Calculated properties

Crystal, Symmetry, Functional, Rms displacement along one axis at 0 K (Ag) [Å], Rms displacement along one axis at 0 K (Cu) [Å], Rms displacement along one axis at 0 K (O) [Å]
tetragonal Cu3AgO4, P42/m, r2SCAN meta-GGA, 0.043, 0.041, 0.058